Computed values

| compound | space group | method | result | measured |
|---|---|---|---|---|
| GaTeBr | P-3m1 | r2SCAN+rVV10 | ρ_calc 4.72 g/cm³; decomposition energy ΔEd (compound minus competing phases) 36 meV per atom; cohesion energy 2.97 eV per atom | GaTeBr (phase not stated): density = 4.83 g/cm³ |
| Os2AgAu2Al3 | P4/mmm | PBEsol | ρ_calc 13.49 g/cm³; electronic DOS g(EF) 0.46 per eV per atom | - |
| Mg2SrRaS4 | Cm | r2SCAN+rVV10 | ρ_calc 3.99 g/cm³; cohesion energy 4.43 eV per atom | - |
| ZrScSb | I4/mmm | r2SCAN | ρ_calc 6.19 g/cm³; cohesion energy 4.92 eV per atom; electronic DOS g(EF) 1.08 per eV per atom | - |
| AlFeNd2O6 | P21/c | r2SCAN+U | ρ_calc 6.85 g/cm³; decomposition energy ΔEd (compound minus competing phases) 20 meV per atom | - |
| Cs2ScBr5 | P4/mmm | r2SCAN+rVV10 | ρ_calc 3.79 g/cm³; decomposition energy ΔEd (compound minus competing phases) 35 meV per atom; cohesion energy 3.69 eV per atom | - |
| Sr2AuN | Cmcm | r2SCAN | ρ_calc 6.82 g/cm³; decomposition energy ΔEd (compound minus competing phases) 0 meV per atom; cohesion energy 3.70 eV per atom; electronic DOS g(EF) 0.082 per eV per atom | - |
| CuLi2F4 | C2/c | r2SCAN | ρ_calc 3.53 g/cm³; decomposition energy ΔEd (compound minus competing phases) 6 meV per atom; cohesion energy 4.10 eV per atom | - |